First-principles data

r²SCAN+rVV10 gives C9H13NO5 [P-1] an electron effective mass at 5° from the b axis of 5.2 m0 and an electron effective mass me* at 14° from the (001) normal of 27 m0.
r²SCAN+U+rVV10 gives FeCuIBr3 [P1] an effective mass mn* for electrons 12° away from [110] of 5.8 m0 and an effective mass mn* for electrons 12° away from [1−10] of 15 m0.
r²SCAN+U+rVV10 predicts that Fe2AgCsI8 [P-3] has an effective mass of conduction electrons within the a–b plane of 12 m0 and an electron effective mass along c of 6.8 m0.
r²SCAN+U+rVV10 predicts that SnMnLi2Cl8 [P2/m] has an effective mass mn* for electrons 2° away from [101] of 0.54 m0, an effective electron mass in the b direction of 0.98 m0 and an effective mass mn* for electrons 4° away from [10−1] of 2.1 m0.
r²SCAN+rVV10 predicts that ReRb2OCl5 [I4mm] has an effective mass of conduction electrons within the a–b plane of 4.8 m0 and an electron effective mass along c of 2.6 m0.
r²SCAN+rVV10 predicts that Y2BaTe4 [Pnma] has an effective electron mass in the b direction of 0.25 m0, an electron effective mass along c of 0.64 m0 and a me* along a of 1.1 m0.
r²SCAN predicts that tantala (Ta2O5) [P2/m] has an effective electron mass in the b direction of 0.33 m0, a me* along a of 2.9 m0 and an effective mass of electrons along the ab-plane normal of 12 m0.
r²SCAN+rVV10 predicts that C11H8F7N2O3PS [Pc] has an electron effective mass along c of 14 m0 and an effective electron mass in the b direction of 27 m0.
r²SCAN+rVV10 predicts that MgCaK2As2 [P-4m2] has an effective mass of conduction electrons within the a–b plane of 0.19 m0 and an electron effective mass along c of 0.26 m0.
r²SCAN+rVV10 gives ZrUBa3S6 [R-3c] an effective mass of conduction electrons within the a–b plane of 2.5 m0 and an electron effective mass along c of 0.67 m0.
r²SCAN predicts that Ba4ErRu3O12 [Cm] has an effective electron mass in the b direction of 2.9 m0 and an electron effective mass along [101] of 20 m0.
r²SCAN+rVV10 gives C6H6N4Ni [Pbcn] an effective electron mass in the b direction of 0.76 m0 and a me* along a of 1.0 m0.
r²SCAN+rVV10 gives Np3LaRb4S8 [R-3m] an effective mass of conduction electrons within the a–b plane of 0.48 m0 and an electron effective mass along c of 0.77 m0.
r²SCAN+rVV10 predicts that BeK2Se2 [Ibam] has a me* along a of 0.28 m0, an effective electron mass in the b direction of 0.29 m0 and an electron effective mass along c of 0.31 m0.
r²SCAN predicts that Ga2Rb3F9 [P63/mmc] has an effective mass of conduction electrons within the a–b plane of 0.62 m0 and an electron effective mass along c of 0.57 m0.
r²SCAN+rVV10 gives YCaCsCl6 [P312] an effective mass of conduction electrons within the a–b plane of 4.6 m0 and an electron effective mass along c of 11 m0.